DFT (PBEsol) predicts that Na4Ti3OsO12 [Pc] has a net magnetic moment of 0.00 μB/atom.

DFT (PBE) gives UNTe [P4/nmm, No. 129] a net magnetic moment of 0.33 μB/atom.

DFT (PBEsol) gives Sn9P8S [I4/mmm, No. 139] a net magnetic moment of 0.00 μB/atom.

r2SCAN meta-GGA predicts that Cd5Rb4O7 [C2/c, No. 15] has a net magnetic moment of 0.00 μB/atom.

r²SCAN+rVV10 gives cubic CsPbBr3 [Pm-3m] a net magnetic moment of 0.00 μB/atom.

r2SCAN meta-GGA gives GaIrTiMg [F-43m, No. 216] a net magnetic moment of 0.00 μB/atom.

r2SCAN meta-GGA predicts that Pd2ThLu [Amm2, No. 38] has a net magnetic moment of 0.00 μB/atom.

HSE06 hybrid DFT gives Cu2CdSiS4 [Pmn21] a net magnetic moment of 0.00 μB/atom.

r²SCAN+rVV10 gives Ni2MnP2 [Fmmm, No. 69] a net magnetic moment of 0.00 μB/atom.

r²SCAN+rVV10 gives NiK2Br6 [Fm-3m, No. 225] a net magnetic moment of 0.44 μB/atom.

r2SCAN meta-GGA predicts that zinc-blende AlAs [F-43m] has a net magnetic moment of 0.00 μB/atom.

DFT (PBE) gives lithium orthomolybdate (Li2MoO4) [I-42d, No. 122] a net magnetic moment of 0.00 μB/atom.